Simulation summary

C14H14N4S4 (space group C2/c, #15) | r²SCAN+rVV10 shifted to the HSE06 gap | 589 nm refractive index for polarization 43° off the c-axis: 1.80 | refractive index at 589 nm in a direction 18° from the a axis: 1.90 | n (E ∥ b, λ = 589 nm): 2.03
Ba2SrI6 (space group P-62m, #189) | r²SCAN+rVV10 | electron DOS mass mde: 0.51 mₑ | effective DOS Nc (T = 300 K): 9.2e+18 per cm³ | energy of the next conduction band above the lowest one: 0.91 eV | mh: 2.1 mₑ | density-of-states mass md* for holes: 5.8 mₑ | Nv at 300 K: 3.5e+20 per cm³
Tl3PuF7 (space group Cm, #8) | r²SCAN shifted to the HSE06 gap | direct absorption edge (α = 1 μm⁻¹): 3.19 eV | calculated onset energy in excess of the band gap Eg: 0.06 eV | direct absorption edge (α = 10 μm⁻¹): 5.92 eV | α_dir(589 nm): 0.00 per μm | ideal PCE at 0.5 μm absorber thickness (direct transitions only): 2.0 %
Sr2Pt3Ge5 (space group Ibam) | r2SCAN meta-GGA | width of the energy range where the principal components of Re ε differ in sign: 0.00 eV | interband ε2 averaged over 800–2500 nm: 38
Co7Al2 (space group P-3m1) | PET-OMat-S (machine-learned potential) | volume per atom: 11 Å³ per atom
BaNiCuGe (space group R3m) | r2SCAN meta-GGA | unscreened plasma energy of the conduction electrons: 3.94 eV | smallest principal Drude plasma energy ħω_p: 1.34 eV | first (lowest) plasmon energy: 11.05 eV | −ε1/ε2 at 633 nm: 0.22 | solar-weighted absorptance of an optically thick sample: 47 % | VLT (10 nm film): 41 %
indium monoselenide (space group Pnnm, #58), temperature: 600 K | r²SCAN+rVV10 | κL along a: 1.2 W/(m K) | lattice thermal conductivity κl in the b direction: 2.1 W/(m K) | c-axis phonon thermal conductivity kph: 2.3 W/(m K)
Ni5Si3 (space group C2/c, #15) | r2SCAN meta-GGA | CIELAB lightness L*: 77 | color coordinate a*: 0.00 | CIE b*: 13 | CIELAB chroma C*: 13
Y3Mg3Rh2Ir (space group P-62m, #189) | r2SCAN meta-GGA | absorption cross section per unit volume of a small sphere in water from 400 to 700 nm: 16 μm²/μm³ | absorption cross section per unit volume of a small sphere in water from 700 to 1350 nm: 4.5 μm²/μm³
Ti2Ni2GaBi (space group I-42d, #122), temperature: 300 K | r2SCAN meta-GGA | median phonon MFP for thermal transport: 92 nm | thermal-conductivity-weighted median phonon group velocity: 2.8 km/s | median relaxation time τ of the heat carriers: 26 ps
InTlBi2 (space group I-42d, #122) | HSEsol | density of electronic states g(E) within roughly 0.2 eV on either side of the Fermi level: 0.068 states/eV per atom
SrTiF5 (space group C2/c, #15) | HSE06 hybrid DFT | calculated VBM–CBM gap: 3.5 eV
FeTaNbO6 (space group P42nm, #102) | r²SCAN+U | Weiss constant θ: -5.9 K
Mn2FePtNi6Pd2 (space group P1, #1) | r²SCAN+rVV10 (remark: doubtful: it includes the strain energy of another functional's geometry) | heat of formation: -0.2 eV atom⁻¹
TbTmS4 (space group Cm, #8) | r2SCAN meta-GGA (remark: 4f levels left out) | distance to the convex hull: 8 meV/atom | mass density: 5.60 g/cc
vanadium monoxide (space group Cmcm, #63) | r2SCAN meta-GGA | heat of formation: -2.2 eV atom⁻¹ [lab value: VO (face-centred cubic, Fm-3m): formation enthalpy = -431.8 kJ/mol (298 K)]